First-principles data

Within r2SCAN meta-GGA, Tm4CuAg3Hg2 (Amm2) is found to have a unit-cell volume (20 atoms) of 434.4 Å³ and a volume per atom of 21.72 Å³.